Computed values

formula, space group, functional, result
BeGeP2, I-42d, MACE-MPA-0 (machine-learned potential), conventional cell volume 282.9 Å³; number of formula units Z 4; volume per atom 17.68 Å³
K3USn2S6, C2/m, r2SCAN+rVV10, unit-cell volume (24 atoms) 637.0 Å³
TaY3N4, Cmmm, r²SCAN, cell volume 211.7 Å³; number of atoms in the cell 16
V2TiBaO8, I-4m2, DFT-LDA, unit cell volume (24 atoms) 312.8 Å³; volume per atom 13.03 Å³
Ti3Se, R-3c, HSE, volume of the unit cell (hexagonal axes) 440.4 Å³; number of formula units Z 6
Nb2HfN3, P-3m1, GGA-PBEsol, volume of the unit cell (6 atoms) 64.61 Å³
BaCoFeAs2, I-4m2, MACE-MPA-0 (machine-learned potential), volume of the unit cell 197.7 Å³; number of atoms in the cell 10
Ta2Mg4O9, P63/m, r²SCAN, unit cell volume (30 atoms) 332.3 Å³
CdAg2GeS3Te, Pc, PET-OMAD-S (machine-learned potential), cell volume (16 atoms) 384.8 Å³
Ru3W, I4/mmm, r²SCAN, volume of the conventional unit cell 225.5 Å³; number of atoms in the cell 16; volume per atom 14.09 Å³
B2 CdTb, -, r²SCAN, unit cell volume (2 atoms) 52.22 Å³
Zn3CdO4, Amm2, r²SCAN, conventional cell volume (16 atoms) 214.4 Å³; volume per atom 13.40 Å³
O3-NaCoO2, R-3m, r2SCAN+rVV10, "cell volume (hexagonal axes, 12 atoms) 110.2 Å³; volume per atom 9.183 Å³"
Zn2Ru3Si, Cmmm, MS0, volume of the conventional unit cell (12 atoms) 154.9 Å³
Sc3AlB4O12, R32, GGA-PBE, "unit cell volume (hexagonal axes, Z = 3) 625.8 Å³"
Ag3AlS4, I-42m, r²SCAN, unit cell volume (16 atoms) 351.3 Å³; volume per atom 21.96 Å³
YCr8Ti7F48, P-1, r2SCAN+U, volume of the unit cell (64 atoms) 839.0 Å³
Zr2YN3, P-3m1, optB86b-vdW+U, unit-cell volume 76.13 Å³; number of atoms in the cell 6
barium hexafluorogermanate, R-3m, GGA-PBE, "cell volume V (hexagonal axes, Z = 3) 351.4 Å³"
SnSrAs2, C2/c, r2SCAN+rVV10, conventional cell volume (64 atoms) 1861 Å³; volume per atom 29.08 Å³
B2NP, Pmm2, PBE+D3(BJ), unit cell volume (Z = 2) 95.80 Å³
alpha-Zr, P63/mmc, TPSS, volume of the unit cell 46.08 Å³; number of atoms in the cell 2; volume per atom 23.04 Å³
MgSiAsP, I212121, GGA-PBEsol, cell volume V (16 atoms) 351.1 Å³; volume per atom 21.94 Å³
V4Os, R-3m, r²SCAN, "cell volume V (hexagonal axes, Z = 3) 198.6 Å³"